Task: estimate the r²SCAN+rVV10 result for the (110) face of tellurium(IV) oxide (TeO2) [C2/c] (terminated by O over Te).
Answer: surface energy σ 0.28 J/m2